Computed values

At the r2SCAN+SOC level, valence-band holes in CsCa(N3)3·H2O [P-1, triclinic] (remark: The holes are so heavy that they may hop rather than move in bands, which the calculation assumes) shows a highest power factor over relaxation time (300 K) of 5.1 ×10¹⁰ W/(m K² s).

According to HSE06+SOC, valence-band holes in ordered HfSe0.5S1.5 [P-3m1, trigonal] has a highest power factor over relaxation time (300 K) of 13 ×10¹⁰ W/(m K² s), a highest power factor over relaxation time (600 K) of 31 ×10¹⁰ W/(m K² s) and a highest power factor over relaxation time (900 K) of 48 ×10¹⁰ W/(m K² s).

According to HSE06+SOC, valence-band holes in Ti3SnO7 [P2_1/m, monoclinic] has a highest power factor over relaxation time (300 K) of 14 ×10¹⁰ W/(m K² s), a highest power factor over relaxation time (600 K) of 19 ×10¹⁰ W/(m K² s) and a highest power factor over relaxation time (900 K) of 20 ×10¹⁰ W/(m K² s).

According to r2SCAN+SOC, valence-band holes in double perovskite Ba2ScTaO6 [Fm-3m, cubic] has a highest power factor over relaxation time (300 K) of 36 ×10¹⁰ W/(m K² s), a highest power factor over relaxation time (600 K) of 65 ×10¹⁰ W/(m K² s) and a highest power factor over relaxation time (900 K) of 79 ×10¹⁰ W/(m K² s).

At the HSE06+SOC level, electrons in MgHgO2 [R-3m] shows a highest power factor over relaxation time (300 K) of 21 ×10¹⁰ W/(m K² s), a highest power factor over relaxation time (600 K) of 49 ×10¹⁰ W/(m K² s) and a highest power factor over relaxation time (900 K) of 78 ×10¹⁰ W/(m K² s).

According to HSE06+SOC, electrons in Ba4O3 [P-43m] has a highest power factor over relaxation time (300 K) of 22 ×10¹⁰ W/(m K² s), a highest power factor over relaxation time (600 K) of 45 ×10¹⁰ W/(m K² s) and a highest power factor over relaxation time (900 K) of 58 ×10¹⁰ W/(m K² s).

At the HSE06+SOC level, CB electrons in Li5NBr2 [Immm, orthorhombic] shows a highest power factor over relaxation time (300 K) of 2.5 ×10¹⁰ W/(m K² s), a highest power factor over relaxation time (600 K) of 8.7 ×10¹⁰ W/(m K² s) and a highest power factor over relaxation time (900 K) of 21 ×10¹⁰ W/(m K² s).

At the HSE06+SOC level, electrons in Bi2PdO4 [P4/ncc] shows a highest power factor over relaxation time (300 K) of 6.3 ×10¹⁰ W/(m K² s), a highest power factor over relaxation time (600 K) of 19 ×10¹⁰ W/(m K² s) and a highest power factor over relaxation time (900 K) of 33 ×10¹⁰ W/(m K² s).

According to HSE06+SOC, valence-band holes in melilite-type Ca2ZnGe2O7 has a highest power factor over relaxation time (300 K) of 15 ×10¹⁰ W/(m K² s), a highest power factor over relaxation time (600 K) of 18 ×10¹⁰ W/(m K² s) and a highest power factor over relaxation time (900 K) of 18 ×10¹⁰ W/(m K² s).

According to r2SCAN+SOC, valence-band holes in Sc2Te3 [P-31c, trigonal] (remark: The undoped crystal's own electrons and holes change the coefficient by 10 μV/K or more up to 10¹⁸ per cm³ at 300 K, up to 10¹⁹ at 600 K and up to 10²⁰ at 900 K, and the second set's often at heavier doping and lower temperature too. Those values hang on the gap, and on giving electrons and holes the same relaxation time. r2SCAN usually makes a gap too narrow. HSE06 gives these bands a gap of 0.54 eV) has a highest power factor over relaxation time (300 K) of 3.3 ×10¹⁰ W/(m K² s), a highest power factor over relaxation time (600 K) of 9.3 ×10¹⁰ W/(m K² s) and a highest power factor over relaxation time (900 K) of 16 ×10¹⁰ W/(m K² s).

At the r2SCAN+SOC level, electrons in CuTe2Br [P21/c] (remark: The undoped crystal's own electrons and holes change the coefficient by 10 μV/K or more up to 10¹⁸ per cm³ at 600 K and up to 10¹⁹ at 900 K, and the second set's often at heavier doping and lower temperature too. Those values hang on the gap, and on giving electrons and holes the same relaxation time. r2SCAN usually makes a gap too narrow. HSE06 gives these bands a gap of 1.25 eV) shows a highest power factor over relaxation time (300 K) of 7.7 ×10¹⁰ W/(m K² s), a highest power factor over relaxation time (600 K) of 17 ×10¹⁰ W/(m K² s) and a highest power factor over relaxation time (900 K) of 24 ×10¹⁰ W/(m K² s).

According to HSE06+SOC, valence-band holes in Nb3S5 [P1, triclinic] has a highest power factor over relaxation time (300 K) of 4.4 ×10¹⁰ W/(m K² s), a highest power factor over relaxation time (600 K) of 9.2 ×10¹⁰ W/(m K² s) and a highest power factor over relaxation time (900 K) of 16 ×10¹⁰ W/(m K² s).

According to r2SCAN+SOC, CB electrons in Sr6YGa(BO3)6 [R-3, rhombohedral] has a highest power factor over relaxation time (300 K) of 3.0 ×10¹⁰ W/(m K² s), a highest power factor over relaxation time (600 K) of 8.1 ×10¹⁰ W/(m K² s) and a highest power factor over relaxation time (900 K) of 14 ×10¹⁰ W/(m K² s).

According to HSE06+SOC, CB electrons in Zn3V2O8 [Cmce, orthorhombic] has a highest power factor over relaxation time (300 K) of 14 ×10¹⁰ W/(m K² s), a highest power factor over relaxation time (600 K) of 18 ×10¹⁰ W/(m K² s) and a highest power factor over relaxation time (900 K) of 19 ×10¹⁰ W/(m K² s).

At the HSE06+SOC level, electrons in SrMg2O3 [Immm] shows a highest power factor over relaxation time (300 K) of 2.6 ×10¹⁰ W/(m K² s), a highest power factor over relaxation time (600 K) of 8.5 ×10¹⁰ W/(m K² s) and a highest power factor over relaxation time (900 K) of 17 ×10¹⁰ W/(m K² s).

At the r2SCAN+SOC level, CB electrons in CuPSe [Pnma, orthorhombic] (remark: The undoped crystal's own electrons and holes change the coefficient by 10 μV/K or more up to 10²¹ per cm³ at 300 K, up to 10²¹ at 600 K and up to 10²¹ at 900 K, and the second set's often at heavier doping and lower temperature too. Those values hang on the overlap, and on giving electrons and holes the same relaxation time. r2SCAN can close a real gap) shows a highest power factor over relaxation time (300 K) of 3.5 ×10¹⁰ W/(m K² s), a highest power factor over relaxation time (600 K) of 12 ×10¹⁰ W/(m K² s) and a highest power factor over relaxation time (900 K) of 16 ×10¹⁰ W/(m K² s).

According to r2SCAN+SOC, electrons in rock-salt RbI [Fm-3m] has a highest power factor over relaxation time (300 K) of 2.4 ×10¹⁰ W/(m K² s), a highest power factor over relaxation time (600 K) of 6.6 ×10¹⁰ W/(m K² s) and a highest power factor over relaxation time (900 K) of 14 ×10¹⁰ W/(m K² s).

At the HSE06+SOC level, valence-band holes in LuBiO3 [Pnma, orthorhombic] shows a highest power factor over relaxation time (300 K) of 5.7 ×10¹⁰ W/(m K² s), a highest power factor over relaxation time (600 K) of 18 ×10¹⁰ W/(m K² s) and a highest power factor over relaxation time (900 K) of 28 ×10¹⁰ W/(m K² s).

According to HSE06+SOC, holes in Sc4Ti3O12 [P1] has a highest power factor over relaxation time (300 K) of 18 ×10¹⁰ W/(m K² s), a highest power factor over relaxation time (600 K) of 22 ×10¹⁰ W/(m K² s) and a highest power factor over relaxation time (900 K) of 22 ×10¹⁰ W/(m K² s).

According to r2SCAN+SOC, valence-band holes in Ag2GaBO4 [I-4, tetragonal] (remark: The undoped crystal's own electrons and holes change the coefficient by 10 μV/K or more up to 10¹⁸ per cm³ at 600 K and up to 10¹⁹ at 900 K, and the second set's often at heavier doping and lower temperature too. Those values, of which some even have their sign reversed, hang on the gap, and on giving electrons and holes the same relaxation time. r2SCAN usually makes a gap too narrow. HSE06 gives these bands a gap of 2.03 eV) has a highest power factor over relaxation time (300 K) of 26 ×10¹⁰ W/(m K² s), a highest power factor over relaxation time (600 K) of 29 ×10¹⁰ W/(m K² s) and a highest power factor over relaxation time (900 K) of 28 ×10¹⁰ W/(m K² s).

At the r2SCAN+SOC level, CB electrons in AgNO3 [R3m, rhombohedral] shows a highest power factor over relaxation time (300 K) of 5.7 ×10¹⁰ W/(m K² s), a highest power factor over relaxation time (600 K) of 17 ×10¹⁰ W/(m K² s) and a highest power factor over relaxation time (900 K) of 31 ×10¹⁰ W/(m K² s).

At the HSE06+SOC level, CB electrons in Cs3CdCl5 [I4/mcm, tetragonal] shows a highest power factor over relaxation time (300 K) of 2.9 ×10¹⁰ W/(m K² s), a highest power factor over relaxation time (600 K) of 7.7 ×10¹⁰ W/(m K² s) and a highest power factor over relaxation time (900 K) of 13 ×10¹⁰ W/(m K² s).

According to HSE06+SOC, valence-band holes in PtP2S6 [C2, monoclinic] has a highest power factor over relaxation time (300 K) of 8.4 ×10¹⁰ W/(m K² s), a highest power factor over relaxation time (600 K) of 20 ×10¹⁰ W/(m K² s) and a highest power factor over relaxation time (900 K) of 28 ×10¹⁰ W/(m K² s).

According to r2SCAN+SOC, holes in NaIn [Fd-3m] (remark: The undoped crystal's own electrons and holes change the coefficient by 10 μV/K or more up to 10²¹ per cm³ at 300 K, up to 10²¹ at 600 K and up to 10²¹ at 900 K, and the second set's often at heavier doping and lower temperature too. Those values, of which some even have their sign reversed, hang on the overlap, and on giving electrons and holes the same relaxation time. r2SCAN can close a real gap. HSE06 gives these bands no gap) has a highest power factor over relaxation time (300 K) of 0.65 ×10¹⁰ W/(m K² s), a highest power factor over relaxation time (600 K) of 1.9 ×10¹⁰ W/(m K² s) and a highest power factor over relaxation time (900 K) of 2.3 ×10¹⁰ W/(m K² s).

At the r2SCAN+SOC level, CB electrons in CsSn2Br5 [I4/mcm, tetragonal] shows a highest power factor over relaxation time (300 K) of 9.4 ×10¹⁰ W/(m K² s), a highest power factor over relaxation time (600 K) of 21 ×10¹⁰ W/(m K² s) and a highest power factor over relaxation time (900 K) of 34 ×10¹⁰ W/(m K² s).

According to r2SCAN+SOC, valence-band holes in Sr9Cu2Zn4O14 [C2/m, monoclinic] (remark: The holes are so heavy that they may hop rather than move in bands, which the calculation assumes) has a highest power factor over relaxation time (300 K) of 2.2 ×10¹⁰ W/(m K² s), a highest power factor over relaxation time (600 K) of 2.6 ×10¹⁰ W/(m K² s) and a highest power factor over relaxation time (900 K) of 3.1 ×10¹⁰ W/(m K² s).

At the HSE06+SOC level, electrons in Ti(IO3)4 [P-1] shows a highest power factor over relaxation time (with a coefficient of at least 100 microvolt per K, 300 K) of 4.2 ×10¹⁰ W/(m K² s).

According to HSE06+SOC, CB electrons in ordered In0.5Al0.5As [R3m, rhombohedral] has a highest power factor over relaxation time (300 K) of 5.7 ×10¹⁰ W/(m K² s), a highest power factor over relaxation time (600 K) of 21 ×10¹⁰ W/(m K² s) and a highest power factor over relaxation time (900 K) of 45 ×10¹⁰ W/(m K² s).

At the HSE06+SOC level, holes in PbPdF4 [I4/mcm] shows a highest power factor over relaxation time (600 K) of 8.8 ×10¹⁰ W/(m K² s) and a highest power factor over relaxation time (900 K) of 12 ×10¹⁰ W/(m K² s).

According to HSE06+SOC, CB electrons in Sr4Zr3O10 [I4/mmm, tetragonal] has a highest power factor over relaxation time (300 K) of 5.7 ×10¹⁰ W/(m K² s), a highest power factor over relaxation time (600 K) of 14 ×10¹⁰ W/(m K² s) and a highest power factor over relaxation time (900 K) of 29 ×10¹⁰ W/(m K² s).

At the r2SCAN+SOC level, electrons in Ag2SnTe3 [Cmc21] (remark: The undoped crystal's own electrons and holes change the coefficient by 10 μV/K or more up to 10¹⁹ per cm³ at 600 K and up to 10²⁰ at 900 K, and the second set's often at heavier doping and lower temperature too. Those values hang on the gap, and on giving electrons and holes the same relaxation time. r2SCAN usually makes a gap too narrow. HSE06 gives these bands a gap of 0.38 eV) shows a highest power factor over relaxation time (300 K) of 8.0 ×10¹⁰ W/(m K² s), a highest power factor over relaxation time (600 K) of 19 ×10¹⁰ W/(m K² s) and a highest power factor over relaxation time (900 K) of 24 ×10¹⁰ W/(m K² s).

According to HSE06+SOC, valence-band holes in AgGa5Te8 [C2, monoclinic] has a highest power factor over relaxation time (with a coefficient of at least 100 microvolt per K, 300 K) of 5.6 ×10¹⁰ W/(m K² s).